{"compound": "FrLiMgTe₂", "space_group": "I-4m2, #119", "method": "r2SCAN+rVV10", "field gradient Vzz (Fr) [×10²¹ V/m²]": -4.09, "field gradient's asymmetry (Fr)": 0.00, "field gradient Vzz (Li) [×10²¹ V/m²]": -0.007, "field gradient's asymmetry (Li)": 0.00, "quadrupole coupling size (Li) [MHz]": 0.0069, "highest NQR line (Li) [MHz]": 0.0034}
{"compound": "Y6NiSi2S14", "space_group": "P3", "system": "at 300 K", "method": "r²SCAN", "lattice thermal conductivity within one 100 nm grain (a) [W/(m K)]": 1.2, "lattice thermal conductivity within one 100 nm grain (b) [W/(m K)]": 1.2, "lattice thermal conductivity within one 100 nm grain (c) [W/(m K)]": 1.4}